Within r2SCAN+U, Fe5Ti9O26 (P-1) is found to have a unit cell volume (40 atoms) of 417.6 Å³ and a volume per atom of 10.44 Å³.